Formula & Space group & Method & Result \\
\hline
orthorhombic lithium manganese dioxide & - & r²SCAN+U & conventional cell volume 73.68 Å³; number of formula units Z 2 \\
AgCuSc₂Sr₂Te₆ & Amm2 & PET-OMAD-S (machine-learned potential) & conventional cell volume 656.2 Å³; number of formula units Z 2 \\
potassium copper gold chloride K₂CuAuCl₆ & I4/mmm & r²SCAN+rVV10 & conventional cell volume (20 atoms) 498.6 Å³; volume per atom 24.93 Å³ \\
zinc telluride & R3m & DFT (PBEsol) & conventional cell volume (hexagonal axes) 837.0 Å³; number of atoms in the cell 30 \\
half-Heusler ScPtSb & F-43m & SevenNet-0 (machine-learned potential) & conventional cell volume 260.0 Å³; number of formula units Z 4; volume per atom 21.67 Å³ \\
sodium cadmium chloride Na₂CdCl₄ & Cmmm & vdW-DF-C09 & conventional cell volume (14 atoms) 342.3 Å³; volume per atom 24.45 Å³ \\
C₂NbSi & P6₃mc & DFT (PBEsol) & conventional cell volume (8 atoms) 97.02 Å³ \\
ordered AlP₀.₂As₀.₈ & Imm2 & PET-MAD-S 1.6 (machine-learned potential) & conventional cell volume (20 atoms) 448.6 Å³; volume per atom 22.43 Å³ \\
V-Cr-W compound VCr₃W₂ & Amm2 & WC & conventional cell volume (Z = 2) 157.0 Å³ \\
BaInGa & C2/m & r2SCAN meta-GGA & conventional cell volume 350.5 Å³; number of formula units Z 4 \\
orthorhombic gadolinium orthoaluminate & - & HSE06+D3 & conventional cell volume (20 atoms) 201.0 Å³ \\
rutile SnO2 & P42/mnm & MACE-MPA-0 (machine-learned potential) & conventional cell volume (6 atoms) 75.20 Å³; volume per atom 12.53 Å³ \\
3C-carborundum & F-43m & GAM & conventional cell volume 81.99 Å³; number of atoms in the cell 8; volume per atom 10.25 Å³ \\
gallium aluminum telluride Ga₅Al₃Te₈ & P3m1 & PBE+D3(BJ) & conventional cell volume 480.6 Å³; number of formula units Z 1; volume per atom 30.04 Å³ \\
berlinite (AlPO4) & P3221 & r²SCAN+rVV10 & conventional cell volume (18 atoms) 225.9 Å³ \\
antimonic oxide & C2/c & vdW-DF3-opt2 & conventional cell volume 329.6 Å³; number of formula units Z 4 \\
Mo-Rh-Pt-Ni compound Mo₄RhPt₂Ni & Amm2 & DFT (PBEsol) & conventional cell volume 228.9 Å³; number of formula units Z 2 \\
Ta6AlGa & Amm2 & r2SCAN meta-GGA & conventional cell volume 276.2 Å³; number of formula units Z 2 \\
strontium copper germanide SrCu₂Ge₂ & I4/mmm & MACE-MPA-0 (machine-learned potential) & conventional cell volume (10 atoms) 191.1 Å³ \\
Ta-Nb-Bi compound TaNb₃Bi₄ & Pmm2 & DFT (PBE) & conventional cell volume 186.1 Å³; number of formula units Z 1; volume per atom 23.26 Å³ \\
Ag₂GeTe₄Zn & I-4 & r2SCAN meta-GGA & conventional cell volume (Z = 2) 488.6 Å³ \\
Ta2Cr2O11 & R-3m & HSE06+D3 & conventional cell volume (hexagonal axes) 656.3 Å³; number of atoms in the cell 45; volume per atom 14.58 Å³ \\
cesium silver manganese chloride Cs₂AgMnCl₆ & Fm-3m & r²SCAN+rVV10 & conventional cell volume 1044 Å³; number of formula units Z 4 \\
lithium silver chloride LiAgCl₂ & R-3m & PBE+D3 & conventional cell volume (hexagonal axes) 262.5 Å³; number of formula units Z 3; volume per atom 21.87 Å³ \\